Computed values

Compound; Space group; Case; Method; Remark; Result
PuNa2O4; Pbam, orthorhombic; -; r2SCAN; -; "sizes of spin moments (with spin-orbit coupling, Pu) 1.71 μB; net spin moment (with spin-orbit coupling) 1.87 μB per formula unit"
alpha-alumina; -; nearest-neighbor Si_Al–Cl_O pair; HSE06; "Cl_O–Si_Al(-2) has rearranged away from the named sites; the host may rearrange around Cl_O–Si_Al(-2); the host may rearrange around Cl_O(-1); some electrons of Si_Al(-3) may be the host's own"; binding energy (positive if they attract) (Fermi level at the conduction band's bottom) 1.70 eV
RuCa2B10; Pbam, orthorhombic; -; r2SCAN; -; "nearest neighbours (B–B) 1.66 Å; nearest neighbours (Ru–B) 2.21 Å; nearest neighbours (Ca–B) 2.91 Å"
Li3SrFeN3; R-3; -; r2SCAN; -; "magnetisation 0.38 T; spin polarisation at Fermi level 100 %"
Ti4MnPb5O15; P4, tetragonal; -; r2SCAN; the magnetic order is undecided; "largest atomic moment 2.31 μB; magnetisation 0.11 T; lead of parallel spins over the best other order 0.0 meV per magnetic atom"
VHf2Si2Ge; Cmmm, orthorhombic; -; HSE06; -; lowest optical phonon at the zone centre (negative if imaginary) 18.90 cm⁻¹
bilayer TaNiTe3; -; -; r2SCAN+rVV10; this method failed a lab check: work of separation; work of separation 0.348 J/m²
SbTe2 (11-21) surface; P-3m1, trigonal; -; rev-vdW-DF2; -; surface energy 0.33 J/m²
Fr2Np3O14Te2; P-1, triclinic; -; r2SCAN; -; sizes of spin moments (with spin-orbit coupling, Np) 0.75 μB
CuAgTeO4; I-4, tetragonal; -; HSEsol; -; calculated band gap 0.00 eV
GaY3Si; Cmmm, orthorhombic; -; r2SCAN; -; "mean Bader charge (Y) 1.26 e; mean Bader charge (Ga) -1.89 e; mean Bader charge (Si) -1.91 e"
Na2KPO3S; Cm, monoclinic; -1.5% equibiaxial strain in (001), other strain components zero; PBEsol; -; static permittivity 6.8
Cd3Ca2SrO6; C2/m, monoclinic; -; MACE-MPA-0+D3(BJ) (machine-learned potential); -; bulk modulus 110 GPa
SrHfN2; P4/nmm; -; r2SCAN; -; "rms displacement along one axis at 298 K (Sr) 0.093 Å; rms displacement along one axis at 298 K (Hf) 0.059 Å; rms displacement along one axis at 298 K (N) 0.092 Å"
GaLuZnSe2STe; P1, triclinic; -; r2SCAN; -; "transverse speed of sound in a polycrystal 1.558 km/s; elastic Debye temperature 172.5 K"
PtRbO6Cl; P312, trigonal; under uniaxial strain of +1% in the [0001] direction, other dimensions fixed; r2SCAN; -; "lowest optical phonon at the zone centre (negative if imaginary) 63.39 cm⁻¹; mean electronic relative permittivity 4.216; long-wavelength refractive index (mean over directions) 2.053; birefringence (extraordinary less ordinary index) -0.673"
K2FeP2O7; P-421m; (001) surface, ending in 2 K over 2 O; r2SCAN+U; -; moment within spheres of topmost atoms (Fe) 3.37 μB
Zn6P3N; P42/nmc, tetragonal; -; r2SCAN; -; "density 4.97 g/cm³; energy above competing phases 114 meV/atom; cohesive energy 2.56 eV/atom; states at Fermi level 0.02 per eV per atom"
Gd12V11O36; P-1; -; HSE06; -; calculated band gap 1.59 eV
Bi3SbTe6; P21/m, monoclinic; -; r2SCAN; -; r2SCAN gap without the coupling 0.76 eV
CH3Br; Cmc21, orthorhombic; -; r2SCAN+rVV10; -; "nearest neighbours (C–H) 1.08 Å; nearest neighbours (C–Br) 1.96 Å"
InSe3; P1, triclinic; -; r2SCAN+rVV10; -; "energy above hull 63 meV/atom; cohesive energy 3.05 eV/atom; density 5.05 g/cm³"
AlLa4; I4/m, tetragonal; -; r2SCAN; -; "elastic constant (C11) 59.2 GPa; elastic constant (C12) 22.7 GPa; elastic constant (C13) 24.8 GPa; elastic constant (C33) 60.8 GPa; elastic constant (C44) 24.8 GPa; elastic constant (C66) 16.7 GPa"
PtTiSi; F-43m, cubic; +1% equibiaxial strain in (001), other strain components zero; AM05; -; calculated band gap 0.84 eV